Calculations on ScSb$_3$Te$_6$ (R$\bar{3}$m, rhombohedral) with r²SCAN+D4 yield a unit cell volume (hexagonal axes, Z = 6) of 1960 Å³ and a volume per atom of 32.66 Å³.
With DFT (r2SCAN), we obtain for Ti2VPd (Fm-3m) a unit cell volume (Z = 4) of 246.9 Å³.
Calculations on CoNiAl$_2$ (P4/mmm, tetragonal) with SevenNet-0 (machine-learned potential) yield a unit cell volume (4 atoms) of 47.41 Å³.
With Stillinger-Weber (force field), we obtain for Zn$_5$S$_4$Te (R3m, rhombohedral) a unit cell volume (hexagonal axes) of 653.3 Å³ and a number of atoms in the cell of 30.
Calculations on Ta$_2$W$_2$S$_7$Se (P3m1, trigonal) with r²SCAN+rVV10 yield a unit cell volume of 228.5 Å³ and a number of formula units Z of 1.
With DFT-PBEsol, we obtain for TiZr$_2$Ru$_4$Ge$_2$Si$_2$ (Immm, orthorhombic) a unit cell volume of 340.6 Å³, a number of formula units Z of 2 and a volume per atom of 15.48 Å³.
Calculations on theta-tantalum mononitride (P$\bar{6}$m2, hexagonal) with SG4 yield a unit cell volume (2 atoms) of 21.27 Å³ and a volume per atom of 10.64 Å³.
With DFT-PBEsol, we obtain for Ga3AlNAs3 (Amm2) a unit cell volume of 313.4 Å³, a number of atoms in the cell of 16 and a volume per atom of 19.59 Å³.
Calculations on Cd$_2$FeRu(P$_2$O$_7$)$_2$ (P$\bar{1}$, triclinic) with r²SCAN+D4 yield a unit cell volume (44 atoms) of 515.7 Å³.
Calculations on Hf6Co8Be15 (R3m) with DFT (r2SCAN) yield a unit cell volume (hexagonal axes, 87 atoms) of 982.2 Å³ and a volume per atom of 11.29 Å³.
Calculations on NaPt$_2$AlO$_6$ (P6$_3$/mcm, hexagonal) with DFT (r2SCAN) yield a unit cell volume (Z = 2) of 271.6 Å³.
Calculations on Pt$_3$CuNi$_4$ (Pmm2, orthorhombic) with MACE-MPA-0 (machine-learned potential) yield a unit cell volume of 104.3 Å³, a number of atoms in the cell of 8 and a volume per atom of 13.04 Å³.
Calculations on FeCo3Al2 (P4/mmm) with hybrid DFT (HSE06) yield a unit cell volume of 69.89 Å³ and a number of atoms in the cell of 6.
Calculations on TaNbSb$_2$ (Imm2, orthorhombic) with DFT-PBE yield a unit cell volume of 173.8 Å³ and a number of atoms in the cell of 8.
With DFT (r2SCAN), we obtain for Ag$_{24}$S$_8$BrF$_7$ (R3, rhombohedral) a unit cell volume (hexagonal axes, Z = 3) of 2292 Å³ and a volume per atom of 19.10 Å³.
With DFT (r2SCAN), we obtain for Ca$_3$Y$_3$Pd$_7$ (R3, rhombohedral) a unit cell volume (hexagonal axes, 39 atoms) of 853.7 Å³ and a volume per atom of 21.89 Å³.